Calculated properties

When LiScAgAl (F-43m) is calculated with DFT-LDA, the bulk modulus is 90 GPa.
We ran r²SCAN on CaAgAu₂Zn₄ (R-3m) and found that its mean Bader charge (Ca) is 1.44 e, its mean Bader charge (Ag) is -0.26 e, its mean Bader charge (Au) is -1.05 e and its mean Bader charge (Zn) is 0.23 e.
We ran r²SCAN on Na₅Sn₂ (R-3m) and found that its energy of formation is -0.24 eV per atom.
We ran GGA-PBEsol on Ir₇Ni₅ (Pmm2) and found that its volume is 12.7 Å³ per atom.